Computed values

r²SCAN+rVV10 run on Hg4CdSe5 (I-4m2) (remark: without spin-orbit coupling) finished: calculated band gap = 0.00 eV
HSE06 run on Al4Sb3Se (Pmm2, #25) finished: calculated band gap = 0.00 eV
PBEsol run on dicopper trioxide (Fdd2, #43), (1 1 0) facet, 7.5 Å thick finished: calculated band gap = 0.00 eV
HSE06 run on NaSmSe2 (R-3m, #166) (remark: 4f levels left out) finished: calculated band gap = 2.59 eV
HSE06 run on Li2TeCl6 (P-31m, #162) finished: calculated band gap = 3.30 eV
HSE06 run on NaBa2NpO6 (Fm-3m) finished: calculated band gap = 3.15 eV
r²SCAN+U run on KVCl2F (P4/mmm, #123) finished: calculated band gap = 2.64 eV
r²SCAN+U run on CsGaVF6 (P312, #149) finished: calculated band gap = 2.19 eV
r²SCAN+U run on CuNi(SO4)2 (P21/c) finished: calculated band gap = 1.61 eV
HSE06 run on KIrSe2 (P-3m1) finished: calculated band gap = 2.01 eV
HSE06 run on BiKrF7 (P21/c, #14) finished: calculated band gap = 4.74 eV
HSE06 run on diarsenic trisulfide (C2/m, #12) finished: calculated band gap = 1.43 eV; vs experiment: As2S3 (amorphous, glass): band gap = 2.4 eV (approximate value)
r²SCAN+rVV10 run on WTeSe (P-6m2, #187) finished: calculated band gap = 0.63 eV
HSE06 run on BiAu5S4 (P-1, #2) finished: calculated band gap = 0.63 eV
r²SCAN+U run on Rb4PbTiO6 (C2/m) finished: calculated band gap = 2.28 eV
BEEF-vdW run on Pt2Cu3 (I4/mmm), on the lattice of Au2Cu3 finished: calculated band gap = 0.00 eV
HSE06 run on Bi2MgMnS4Cl2 (C2/m) finished: calculated band gap = 2.45 eV
r²SCAN run on YOsRhSi2 (I-4m2, #119) finished: calculated band gap = 0.00 eV
r²SCAN run on Ga2Al4O9 (C2/m, #12) finished: calculated band gap = 4.40 eV
HSE06 run on SrCrPu2N4 (Cmcm) finished: calculated band gap = 0.00 eV
HSE06 run on W3MoTe4Se4 (P3m1) finished: calculated band gap = 0.90 eV
r²SCAN run on Ba4SrIn5Sn (P-6m2, #187) finished: calculated band gap = 0.00 eV
DD-r²SCANH run on RbAg3TeSe (P3m1, #156) finished: calculated band gap = 3.21 eV
HSE06 run on YLu2Sc3Pd6 (Immm, #71), ε_[001] = -0.5%, uniaxial finished: calculated band gap = 0.00 eV